Q: What does r²SCAN+rVV10 with HSE06 band edges give for a vanadium vacancy defect (Va_V) in beta-V₂O₅ (space group P2₁/m) (at (0.74, 0.25, 0.22) on a 2e lattice site)?
A: The unpaired-spin count for q = +1 is 0.00, the unpaired-spin count for q = 0 is 1, the unpaired-spin count for q = -1 is 2 and the unpaired-spin count for q = -5 is 0.00.

Q: What does GAM give for CaTlO₆Cl (space group P312) (remark: without LO-TO splitting)?
A: The top zone-centre optical mode is 655 cm⁻¹.

Task: estimate the r²SCAN with spin–orbit coupling result for electron carriers in BaLaCuSe₂S (space group Cmcm).
Answer: maximum PF/τ at room temperature 3.5 ×10¹⁰ W/(m K² s), maximum PF/τ at 600 K 9.8 ×10¹⁰ W/(m K² s) and maximum PF/τ at 900 K 18 ×10¹⁰ W/(m K² s)

Q: What does r²SCAN+rVV10 give for KPd₂Sb₂ (space group C2/m)?
A: The worst-axis ρ0λ is 25.5 ×10⁻¹⁶ Ω m².

Task: estimate the HSE06 result for tetragonal AlInP₂(112) [zincblende (110)] covered by tetragonal cadmium tin phosphide (110), lattice match 3 (remark: not checked against measurements).
Answer: VBO (CdSnP₂ relative to AlInP₂) 0.29 eV and CBO (CdSnP₂ relative to AlInP₂) -0.69 eV

Q: What does r²SCAN give for K2ZrRuO6 (space group Amm2)?
A: The DOS near EF (about ±0.2 eV) is 0.284 states/eV per atom.

Q: What does r²SCAN+rVV10 give for LiCdSb (space group F-43m) (at 300 K)?
A: The median heat-carrier MFP is 59 nm, the median phonon group velocity (heat-carrying modes) is 1.9 km s⁻¹ and the median heat-carrier lifetime is 26 ps.

Task: estimate the r²SCAN result for W₃Si₄ (space group I4/mmm).
Answer: G-modulus 192 GPa and elastic modulus 458 GPa

Task: estimate the r²SCAN result for Ti5NiSn2 (space group Pm).
Answer: net spin moment 0.00 μB/atom

Q: What does PBEsol give for Ta₆V₂CrCo₃ (space group Immm)?
A: The DOS near EF (about ±0.4 eV) is 0.896 states/eV per atom, the spin polarization near EF is 13.95 %, the Voigt–Reuss–Hill shear modulus is 88.19 GPa, the Hill Young's modulus EH is 234.2 GPa, the maximum phonon frequency at Γ (simulation cell) is 284.5 cm⁻¹ and the largest on-site spin moment is 0.679 Bohr magnetons.

Task: estimate the r²SCAN result for Ni₅Zn₂B₂ (space group Cmce).
Answer: imaginary part of the interband dielectric function at 0.5 eV 76, imaginary part of the interband dielectric function at 0.75 eV 55, imaginary part of the interband dielectric function at 1 eV 42, imaginary part of the interband dielectric function at 1.25 eV 34, imaginary part of the interband dielectric function at 1.5 eV 29 and imaginary part of the interband dielectric function at 2 eV 18

Task: estimate the HSE06 with spin–orbit coupling result for Na₂ZnGe (space group Cmcm).
Answer: c-axis Seebeck coefficient αc (undoped, T = 300 K) -79 μV K⁻¹, c-axis Seebeck coefficient αc (undoped, T = 600 K) -103 μV K⁻¹ and c-axis Seebeck coefficient αc (undoped, T = 900 K) -119 μV K⁻¹

Task: estimate the r²SCAN result for Zr2NiGe (space group P21/m).
Answer: bulk elastic modulus 140 GPa

Task: estimate the PBEsol result for Ga₂AlAsSb₂ (space group Imm2) (using the Ga₂AlPSb₂ cell parameters).
Answer: minimum optical phonon frequency ω_min at the Γ point (imaginary modes negative) 52.29 cm⁻¹

Task: estimate the r²SCAN+rVV10 and r²SCAN result for Hf₂TiS₆ (space group C2/m).
Answer: mean polar LO phonon energy 30 meV

Q: What does r²SCAN+rVV10 give for defect chalcopyrite zinc aluminum telluride (100) with a cubic aluminum phosphide (100) overlayer?
A: The shortest film–substrate distance is 2.26 Å.

Task: estimate the r²SCAN+rVV10 with HSE06 band edges result for Ibam Ba2ZnAs2(010) on Fm-3m BaSe(100).
Answer: VBO (Ba₂ZnAs₂ relative to BaSe) 1.61 eV and CBO (Ba₂ZnAs₂ relative to BaSe) 0.0620 eV

Task: estimate the BEEF-vdW result for the (100) surface of Ag₄ZnIn₂ (space group C2/m) (11.6 Å thick film).
Answer: vacuum work function 4.12 eV

Q: What does r²SCAN give for Ca₃Pb(CO₃)₄ (space group R32)?
A: The electron density-of-states effective mass is 12 m_e, the NC (300 K) is 1e+21 cm⁻³, the spacing of the two lowest CBs is 0.00 eV, the effective mass of a hole (m*h) is 5.4 m_e, the density of states effective mass of holes is 4.9 m_e and the effective density of states at the valence band edge at room temperature is 2.8e+20 cm⁻³.

Task: estimate the r²SCAN result for CuWO₄ (space group P-1) (T/K = 600).
Answer: κL along a 2.6 W/(m K), lattice contribution to the b-axis thermal conductivity 2.4 W/(m K) and κ_lat (c axis) 2.6 W/(m K)

Q: What does HSE06 give for Sn on P's site in BeSnP2 (space group I-42d)?
A: The (0/+1) level relative to the valence band maximum is 0.37 eV, the (0/+1) level's depth below the conduction band minimum is 1.27 eV, the (-1/0) level relative to the valence band maximum is 0.88 eV and the (-1/0) level's depth below the conduction band minimum is 0.76 eV.

Q: What does r²SCAN with HSE06's shift give for a-Sb–S (52 at.% Sb and 48 at.% S) (remark: a learned potential made the glass; this method failed a lab check: Tauc gap, between like materials)?
A: The theoretical Tauc gap is 0.938 eV.

Q: What does r²SCAN give for Ti₂Mo₂Ni (space group I4/mmm)?
A: The plasma energy ħω_p is 4.35 eV, the vF,rms is 4.61 ×10⁵ m/s, the product of resistivity and mean free path is 12.6 ×10⁻¹⁶ Ω m², the ωp,min is 3.30 eV, the max. plasma freq. is 4.79 eV and the figure of merit ρλ along the optimal transport axis is 10.1 ×10⁻¹⁶ Ω m².

Q: What does r²SCAN give for Ca₂SnGe (space group Amm2)?
A: The bulk elastic modulus is 46 GPa.

Q: What does r²SCAN+rVV10 give for Ba₂RuIrGe₂ (space group P-4m2)?
A: The small-sphere absorption in water over the 400–700 nm range is 16 μm²/μm³ and the small-sphere absorption in water over the 700–1350 nm range is 6.1 μm²/μm³.

Q: What does r²SCAN give for Li₂SrSnS₄ (space group I-42m) (T/K = 600)?
A: The upper cut-off frequency enclosing 50% of the integrated spectral thermal conductivity κ(ω) for 100 nm grains is 59 cm⁻¹ and the upper cut-off frequency enclosing 90% of the integrated spectral thermal conductivity κ(ω) for 100 nm grains is 171 cm⁻¹.

Q: What does r²SCAN give for Ga₄Al₂O₉ (space group P-3c1)?
A: The average atomic basin volume of gallium from Bader analysis is 7.0 Å^3, the average atomic basin volume of aluminum from Bader analysis is 3.2 Å^3 and the average atomic basin volume of oxygen from Bader analysis is 11.6 Å^3.

Q: What does PBEsol give for a substitutional nickel impurity at the chromium site (NiCr) in HfCrN (space group P4/nmm) (1 out of 8) (remark: doubtful)?
A: The DOS near EF (about ±0.4 eV) is 0.496 states/eV per atom, the spin polarization near EF is -7.14 %, the total magnetization of the cell is 1.717 Bohr magnetons and the largest on-site spin moment is 0.722 Bohr magnetons.

Task: estimate the LDA result for Mg₅HgSe₄Te₂ (space group P3m1).
Answer: mh* (harmonic average over directions) 0.328 m_e

Q: What does PBEsol give for MgCdZn2Se4 (space group Pmm2) (remark: doubtful)?
A: The average high-frequency dielectric constant is 6.726, the lattice thermal conductivity at room temperature, averaged over x, y and z is 6.247 W/(m K), the mean phonon thermal conductivity κph at room temperature, excluding phonon-isotope scattering is 6.436 W/(m K) and the direction-averaged n(0) is 2.594.

Task: estimate the r²SCAN with spin–orbit coupling result for orthorhombic Ga₂Se₃ (remark: The undoped crystal's own electrons and holes change the coefficient by 10 μV/K or more up to 10¹⁸ per cm³ at 900 K, and the second set's often at heavier doping and lower temperature too. Those values hang on the gap, and on giving electrons and holes the same relaxation time. r2SCAN usually makes a gap too narrow. HSE06 gives these bands a gap of 1.61 eV).
Answer: a-axis Seebeck coefficient αa (undoped, T = 600 K) -296 μV K⁻¹, a-axis Seebeck coefficient αa (undoped, T = 900 K) -192 μV K⁻¹, Sb (undoped, 600 K) -904 μV K⁻¹, Sb (undoped, 900 K) -646 μV K⁻¹, c-axis Seebeck coefficient αc (undoped, T = 600 K) -815 μV K⁻¹ and c-axis Seebeck coefficient αc (undoped, T = 900 K) -585 μV K⁻¹

Task: estimate the PET-OMAD-S (machine-learned potential) result for HgAlInSe₄ (space group I-4).
Answer: Voigt–Reuss–Hill shear modulus 16.75 GPa, Hill Young's modulus EH 42.58 GPa, c11 44.14 GPa, c12 19.45 GPa, c13 26.71 GPa and c33 47.09 GPa